Simulation summary

Within r2SCAN meta-GGA, ZrS2 in C2/m is found to have a mean interatomic distance between zirconium and its 6 nearest neighbouring atoms of 2.564 Å.